First-principles data

compound & space group & functional & result \\
\hline
r-BN & R3m & LDA & volume of the conventional unit cell (hexagonal axes, Z = 3) 51.88 Å³; volume per atom 8.647 Å³ \\
Ca₃Cd(O₂)₄ & P2 & r²SCAN & cell volume V (Z = 1) 146.8 Å³; volume per atom 12.23 Å³ \\
NiP₂Se₇ & C2/m & r2SCAN+rVV10 & conventional cell volume (160 atoms) 3942 Å³ \\
Ge2Y2Te5 & P-3m1 & rVV10 & cell volume (9 atoms) 289.8 Å³; volume per atom 32.20 Å³ \\
In₃PSb₂ & P3m1 & PBEsol & unit cell volume 188.7 Å³; number of atoms in the cell 6 \\
K₅AuSb₂ (potassium gold antimonide) & R3̄m & PBEsol & cell volume V (hexagonal axes, Z = 3) 860.9 Å³; volume per atom 35.87 Å³ \\
Fr2PtH2 & I4/mmm & PET-MAD-S 1.6+D3(BJ) (machine-learned potential) & volume of the unit cell 273.9 Å³; number of formula units Z 2 \\
intermetallic Ni₂Ir₃Zn₃ & P4/mmm & r²SCAN & volume of the conventional unit cell (Z = 1) 102.4 Å³ \\
MgBe₃C₂ (magnesium beryllium carbide) & P6₃mc & r2SCANh & cell volume V (Z = 2) 100.9 Å³ \\
YVO4 & I41/amd & PBEsol & unit cell volume 315.3 Å³; number of atoms in the cell 24 \\
Li₂CuAgH₄ (lithium copper silver hydride) & I4̄2m & HSE06 & unit-cell volume (16 atoms) 152.0 Å³; volume per atom 9.500 Å³ \\
LaCoO₃ (lanthanum cobalt oxide) & Imma & PBEsol & cell volume V 219.6 Å³; number of atoms in the cell 20; volume per atom 10.98 Å³ \\
Sr₂CaMoO₆ (strontium calcium molybdenum oxide) & C2/m & SevenNet-0+D3(BJ) (machine-learned potential) & unit cell volume (Z = 2) 280.6 Å³ \\
AlGeSb & P-3m1 & HSE06 & volume of the unit cell (6 atoms) 166.1 Å³ \\
intermetallic MoZn₇ & Fm3̄m & PET-OMat-S (machine-learned potential) & unit-cell volume 479.2 Å³; number of atoms in the cell 32; volume per atom 14.98 Å³ \\
BaSeSO6 & R3 & rVV10 & cell volume V (hexagonal axes) 594.4 Å³; number of atoms in the cell 27 \\
BaIn2P2 & P63/mmc & PBE & volume of the conventional unit cell (Z = 2) 286.3 Å³; volume per atom 28.63 Å³ \\
intermetallic AgGaSn₂Bi₄ & I4/mmm & r2SCAN+rVV10 & unit cell volume (Z = 2) 453.9 Å³; volume per atom 28.37 Å³ \\
InGa₂BN₄ & R3m & HSE06 & volume of the conventional unit cell (hexagonal axes) 263.0 Å³; number of formula units Z 3 \\
Ra₄SrBr₁₀ (radium strontium bromide) & I4/m & r2SCAN+rVV10 & volume of the conventional unit cell 1163 Å³; number of atoms in the cell 30 \\
Mn5Rh3 & Cmmm & r²SCAN & unit cell volume 224.2 Å³; number of formula units Z 2 \\
Zn₅TeS₂Se₂ & P1 & Stillinger-Weber (force field) & unit cell volume (10 atoms) 228.2 Å³; volume per atom 22.82 Å³ \\
ErCoSi₂ (erbium cobalt silicide) & Cmcm & PBEsol & volume of the conventional unit cell (Z = 4) 250.9 Å³ \\
V₂TiSiC₄ & P3m1 & vdW-DF3-opt1 & unit cell volume (Z = 1) 91.58 Å³ \\
IrNiGeSi & Pmc2₁ & PET-OMat-S (machine-learned potential) & cell volume 112.3 Å³; number of formula units Z 2 \\
CaP2O6 & C2/c & r2SCAN+rVV10 & conventional cell volume (36 atoms) 475.9 Å³; volume per atom 13.22 Å³ \\
Nb₂MoVS₈ (niobium molybdenum vanadium sulfide) & Pm & PBEsol & cell volume V 209.1 Å³; number of formula units Z 1 \\
CaAl₂ZrO₆ (calcium aluminum zirconium oxide) & R32 & r²SCAN & volume of the unit cell (hexagonal axes, Z = 3) 294.7 Å³; volume per atom 9.822 Å³ \\
WMoO6 & Pc & PBE & unit cell volume 230.3 Å³; number of formula units Z 2 \\
LaMgB (lanthanum magnesium boride) & Cmcm & r²SCAN & volume of the conventional unit cell 262.2 Å³; number of formula units Z 4 \\
perovskite strontium ferrate(IV) & - & PBE & conventional cell volume (Z = 1) 56.70 Å³; volume per atom 11.34 Å³ \\
Cs₃Tl₂GaO₆ (cesium thallium gallium oxide) & C2/m & HSE06 & volume of the unit cell (Z = 2) 405.0 Å³ \\